Simulation summary

According to r²SCAN+rVV10, K2Bi8Se13 (C2/m) has a K 3p electron count per atom (filled states) of 6.0, a centroid of the occupied K 3p PDOS (E$_{VBM}$ = 0) of -13.50 eV, a Bi 6s electron count per atom (filled states) of 2.0, a centroid of the occupied Bi 6s PDOS (E$_{VBM}$ = 0) of -10.06 eV, a Bi 6p electron count per atom (filled states) of 2.3 and a Se 4p electron count per atom (filled states) of 4.6.
According to r²SCAN, Co2FeSe4 (C2/m) has a Co 3d electron count per atom (filled states) of 7.8, an E$_{F}$-referenced center of mass of the occupied Co 3d partial DOS of -1.95 eV, a Fe 3d electron count per atom (filled states) of 6.5, an E$_{F}$-referenced center of mass of the occupied Fe 3d partial DOS of -3.16 eV, a Se 4p electron count per atom (filled states) of 4.5 and an E$_{F}$-referenced center of mass of the occupied Se 4p partial DOS of -4.03 eV.
At the r²SCAN level, Sr2Ni4ZnAs3 (P-4m2) shows a Ni 3d electron count per atom (filled states) of 9.0, an E$_{F}$-referenced center of mass of the occupied Ni 3d partial DOS of -1.82 eV, a Zn 3d electron count per atom (filled states) of 10, an E$_{F}$-referenced center of mass of the occupied Zn 3d partial DOS of -7.65 eV, an As 4s electron count per atom (filled states) of 1.7 and an E$_{F}$-referenced center of mass of the occupied As 4s partial DOS of -11.69 eV.
According to r²SCAN, In2 Nb1 Ti5 (I4/mmm, no. 139) has a Ti 3d electron count per atom (filled states) of 2.9, an E$_{F}$-referenced center of mass of the occupied Ti 3d partial DOS of -1.19 eV, a Nb 4d electron count per atom (filled states) of 4.5, an E$_{F}$-referenced center of mass of the occupied Nb 4d partial DOS of -1.36 eV, an In 5s electron count per atom (filled states) of 1.2 and an E$_{F}$-referenced center of mass of the occupied In 5s partial DOS of -5.97 eV.
At the r²SCAN level, Co1 Rh1 Sn1 Ti1 (F$\bar{4}$3m, no. 216) shows a Sn 5s electron count per atom (filled states) of 1.3, an E$_{F}$-referenced center of mass of the occupied Sn 5s partial DOS of -9.07 eV, a Sn 5p electron count per atom (filled states) of 3.1 and an E$_{F}$-referenced center of mass of the occupied Sn 5p partial DOS of -4.21 eV.
According to r²SCAN, O6 Os1 Sr2 Tl1 (P1, no. 1) has a Tl 6s electron count per atom (filled states) of 1.7, a centroid of the occupied Tl 6s PDOS (E$_{VBM}$ = 0) of -4.17 eV, a Tl 6p electron count per atom (filled states) of 0.7, a centroid of the occupied Tl 6p PDOS (E$_{VBM}$ = 0) of -3.75 eV, an Os 5d electron count per atom (filled states) of 4.9 and a centroid of the occupied Os 5d PDOS (E$_{VBM}$ = 0) of -6.09 eV.